| crystal | space group | method | remark | result |
|---|---|---|---|---|
| In4AuSb5 | Imm2 | BEEF-vdW | - | unit cell volume 724.0 Å³; number of atoms in the cell 20; volume per atom 36.20 Å³ |
| C10H12Br2CuN4O2 | No. 2 | r2SCAN+D3(BJ) | - | unit cell volume 326.8 Å³; number of formula units Z 1 |
| Rh4ZnTlGa2 | No. 139 | r²SCAN | - | unit cell volume (32 atoms) 463.0 Å³ |
| SeS5 | No. 5 | LDA | doubtful: it relaxed to a cell whose proportions differ from the given one's by over 8% | unit cell volume 252.1 Å³; number of formula units Z 2 |
| MnVO3 | No. 9 | r2SCAN+U | - | unit cell volume (20 atoms) 207.6 Å³ |
| BaNiPdGe2 | No. 119 | revTPSS | - | unit cell volume 205.6 Å³; number of atoms in the cell 10 |
| SbS2 | No. 5 | optB88-vdW | - | unit cell volume 580.2 Å³; number of formula units Z 8; volume per atom 24.18 Å³ |
| BaRhAl4Si2 | No. 123 | MS2 | - | unit cell volume 150.0 Å³; number of atoms in the cell 8 |
| ordered Ga0.4Sc0.6N | No. 12 | GGA-PBEsol | - | unit cell volume (20 atoms) 210.8 Å³ |
| Sc3MgAl | No. 63 | r2SCAN+rVV10 | - | unit cell volume (20 atoms) 434.4 Å³ |
| Sr2ZrTiO6 | Fm-3m | PBE+U | - | unit cell volume (40 atoms) 533.3 Å³ |
| RbY(SO4)2 | No. 147 | r²SCAN | - | unit cell volume (12 atoms) 197.8 Å³ |
| Ta2O5 | No. 59 | r²SCAN | - | unit cell volume (Z = 2) 193.3 Å³ |
| La2PdSn2 | No. 12 | r²SCAN | - | unit cell volume 571.8 Å³; number of formula units Z 4; volume per atom 28.59 Å³ |
| SrSn2Se4 | Fdd2 | GGA-PBEsol | it relaxed far from the starting structure | unit cell volume 6489 Å³; number of formula units Z 32 |
| MgNb3Ru4 | No. 139 | r²SCAN | - | unit cell volume (Z = 2) 246.4 Å³ |
| Na2Be5Zn3P6 | No. 8 | GGA-PBEsol | - | unit cell volume (Z = 2) 503.9 Å³ |
| Ba4AsP | No. 123 | MACE-MPA-0 (machine-learned potential) | - | unit cell volume 236.1 Å³; number of formula units Z 1 |
| Zr2Si2CGe3 | No. 35 | GGA-PBEsol | - | unit cell volume (16 atoms) 293.3 Å³ |
| Y2TiInN | No. 123 | rev-vdW-DF2 | - | unit cell volume (5 atoms) 97.89 Å³; volume per atom 19.58 Å³ |
| Mg6Ir2Cu | No. 164 | SCAN | - | unit cell volume 144.9 Å³; number of formula units Z 1 |
| MoNb2Ru3 | No. 123 | GGA-PBEsol | - | unit cell volume (Z = 1) 90.73 Å³ |
| ordered CoSi0.75Ge0.25 | No. 146 | vdW-DF-cx | - | unit cell volume (hexagonal axes) 266.5 Å³; number of atoms in the cell 24 |
| K2NaI2Br | No. 71 | PET-OMat-S (machine-learned potential) | - | unit cell volume (12 atoms) 482.0 Å³ |
| olivine-type Cd2GeO4 | No. 62 | r²SCAN | - | unit cell volume (Z = 4) 385.8 Å³ |
| Hf2InN | No. 160 | MACE-MPA-0 (machine-learned potential) | - | unit cell volume (hexagonal axes) 201.9 Å³; number of atoms in the cell 12 |
| ordered Rb0.6Na0.4H | No. 71 | r²SCAN | - | unit cell volume (20 atoms) 402.0 Å³ |
| KSr2InBr6 | No. 146 | r2SCAN+rVV10 | - | unit cell volume (hexagonal axes, 30 atoms) 1131 Å³ |
| Bi2Fe2Mo2O13 | No. 149 | r²SCAN | - | unit cell volume 296.4 Å³; number of formula units Z 1 |
| MgRu2CoC | P4/mmm | r²SCAN | - | unit cell volume 61.01 Å³; number of atoms in the cell 5 |
| InSn3 | No. 139 | r²SCAN | - | unit cell volume 216.4 Å³; number of atoms in the cell 8 |
| Ta2ReP | No. 121 | r2SCAN+rVV10 | - | unit cell volume 486.7 Å³; number of atoms in the cell 32 |